compound & symmetry & method & remark & result \\
\hline
L12-ordered PtFe₃ & - & r²SCAN & - & net magnetic moment 9.27 μB/formula unit \\
orthorhombic CaFeO₃ & - & r2SCAN+SOC & - & magnetic moment per formula unit 3.88 μB \\
Mg3 Rh1 Sn1 & Cmcm, no. 63 & r²SCAN & - & magnetic moment per formula unit 0.00 μB \\
Ca2TiSnO6 & P21/c & r²SCAN & - & net magnetic moment 0.00 μB/formula unit \\
As2 Fe1 P2 & C222₁, no. 20 & PBE & - & net magnetic moment 0.00 μB per formula unit \\
Be11C4N2 & Amm2 & r²SCAN & - & net magnetic moment 0.00 μB per formula unit \\
Ba1 Ca1 O2 & Pnma, no. 62 & r²SCAN & - & total magnetic moment 0.00 μB per formula unit \\
Ga1 S4 V2 & Fd3̄m, no. 227 & PBEsol+SOC & not the ground state & net moment 4.70 μB/formula unit \\
C1 Li1 Na1 O3 & P6̄, no. 174 & HSE06 & - & total magnetic moment per formula unit 0.00 μB \\
Cd1 I4 Na2 & I4̄2m, no. 121 & HSEsol & - & magnetic moment per formula unit 0.00 μB \\
Ra1 Sn3 & P6₃/mmc, no. 194 & r²SCAN & - & magnetic moment 0.00 μB/formula unit \\
Ca2 Hg2 Sr1 & I4/mmm, no. 139 & PBEsol & - & total spin moment per formula unit 0.00 μB \\
F13 K5 Ti2 & Cm, no. 8 & r²SCAN & - & net magnetic moment per f.u. 0.00 μB \\
O2 Zr5 & C2/c, no. 15 & r²SCAN & - & total spin moment 0.00 μB per formula unit \\
Ag4 O4 Si1 & P4₂/n, no. 86 & PBEsol & - & total spin moment 0.00 μB/formula unit \\
USb2O6 & C2/m & r2SCAN+rVV10 & - & total spin moment 0.00 μB per formula unit \\
C₁₄H₁₂CoF₂O₆ & P2₁/c, no. 14 & r2SCAN+rVV10 & - & net moment per formula unit 3.00 μB \\
Ir1 La3 Rh1 & C2/m, no. 12 & r²SCAN & - & total spin moment 0.00 μB per formula unit \\
K1 O6 Os1 W1 & Ima2, no. 46 & r2SCAN+rVV10 & - & magnetic moment 0.00 μB per formula unit \\
pyrite-type MnTe₂ & - & r²SCAN & - & magnetic moment 0.00 μB/formula unit \\
Hg1 Mn2 Te3 & Imm2, no. 44 & PBE & not the ground state & net magnetic moment 9.94 μB per formula unit \\
B20 MnSi & - & PBEsol & - & magnetic moment 0.90 μB/formula unit \\
As1 Be1 I1 Zn1 & Cc, no. 9 & r2SCAN+rVV10 & - & magnetic moment per formula unit 0.00 μB \\
Al2 Fe1 La1 O6 & P4/mmm, no. 123 & r²SCAN & not the ground state & magnetic moment 5.0 μB per formula unit \\